- Y$_{3}$Rh$_{2}$Zn$_{9}$ (space group Immm): r2SCAN (remark: metallic, and in good metals electrons carry most of the heat) K/μ 2.62, P-wave velocity V$_{P}$ 4.47 km s⁻¹, transverse speed of sound 2.25 km s⁻¹, average acoustic velocity 2.52 km s⁻¹, Debye characteristic temperature 291 K, κ$_{ph}$,min 0.75 W m-1 K-1
- La4Bi2SbN2 (space group C2/m): r2SCAN+rVV10 (remark: metallic, and in good metals electrons carry most of the heat) K/μ 2.05, P-wave velocity V$_{P}$ 3.40 km s⁻¹, transverse speed of sound 1.85 km s⁻¹, average acoustic velocity 2.06 km s⁻¹, Debye characteristic temperature 200 K, κ$_{ph}$,min 0.42 W m-1 K-1
- Sc$_{6}$PSe$_{2}$S$_{3}$ (space group C2/m): r2SCAN (remark: metallic, and in good metals electrons carry most of the heat) K/μ 1.64, P-wave velocity V$_{P}$ 6.47 km s⁻¹, transverse speed of sound 3.75 km s⁻¹, average acoustic velocity 4.16 km s⁻¹, Debye characteristic temperature 466 K, κ$_{ph}$,min 1.1 W m-1 K-1
- Sc3Ni8Sn (space group R3m): r2SCAN (remark: metallic, and in good metals electrons carry most of the heat) K/μ 2.50, P-wave velocity V$_{P}$ 5.72 km s⁻¹, transverse speed of sound 2.92 km s⁻¹, average acoustic velocity 3.27 km s⁻¹, Debye characteristic temperature 410 K, κ$_{ph}$,min 1.1 W m-1 K-1
- Ni$_{4}$PdSe$_{8}$ (space group C2/m): r2SCAN (remark: metallic, and in good metals electrons carry most of the heat) K/μ 2.22, P-wave velocity V$_{P}$ 3.74 km s⁻¹, transverse speed of sound 1.98 km s⁻¹, average acoustic velocity 2.22 km s⁻¹, Debye characteristic temperature 248 K, κ$_{ph}$,min 0.61 W m-1 K-1
- Lu$_{2}$Co(SO$_{4}$)$_{2}$(TeO$_{3}$)$_{2}$ (space group P-1): r2SCAN+U K/μ 1.59, P-wave velocity V$_{P}$ 3.95 km s⁻¹, transverse speed of sound 2.31 km s⁻¹, average acoustic velocity 2.56 km s⁻¹, Debye characteristic temperature 315 K, κ$_{ph}$,min 0.81 W m-1 K-1
- La$_{8}$CoAl$_{2}$ (space group C2/m): r2SCAN (remark: metallic, and in good metals electrons carry most of the heat) K/μ 2.17, P-wave velocity V$_{P}$ 3.24 km s⁻¹, transverse speed of sound 1.73 km s⁻¹, average acoustic velocity 1.93 km s⁻¹, Debye characteristic temperature 185 K, κ$_{ph}$,min 0.39 W m-1 K-1
- Ca2TaN3 (space group Cmc21): r2SCAN K/μ 1.81, P-wave velocity V$_{P}$ 5.98 km s⁻¹, transverse speed of sound 3.37 km s⁻¹, average acoustic velocity 3.75 km s⁻¹, Debye characteristic temperature 461 K, κ$_{ph}$,min 1.2 W m-1 K-1
- BaCoF5 (space group C2/m): r2SCAN+U K/μ 1.91, P-wave velocity V$_{P}$ 4.55 km s⁻¹, transverse speed of sound 2.53 km s⁻¹, average acoustic velocity 2.82 km s⁻¹, Debye characteristic temperature 350 K, κ$_{ph}$,min 0.93 W m-1 K-1
- lithium borocarbide (space group P6$_{3}$/mmc): r2SCAN K/μ 1.13, P-wave velocity V$_{P}$ 12.6 km s⁻¹, transverse speed of sound 8.03 km s⁻¹, average acoustic velocity 8.83 km s⁻¹, Debye characteristic temperature 1337 K, κ$_{ph}$,min 4.1 W m-1 K-1
- Zr$_{2}$TiNi$_{4}$Sb$_{4}$ (space group I-42m): r2SCAN K/μ 1.73, P-wave velocity V$_{P}$ 5.35 km s⁻¹, transverse speed of sound 3.06 km s⁻¹, average acoustic velocity 3.40 km s⁻¹, Debye characteristic temperature 375 K, κ$_{ph}$,min 0.88 W m-1 K-1
- HfZnGa$_{6}$ (space group P4/mmm): r2SCAN (remark: metallic, and in good metals electrons carry most of the heat) K/μ 2.33, P-wave velocity V$_{P}$ 4.13 km s⁻¹, transverse speed of sound 2.16 km s⁻¹, average acoustic velocity 2.42 km s⁻¹, Debye characteristic temperature 281 K, κ$_{ph}$,min 0.72 W m-1 K-1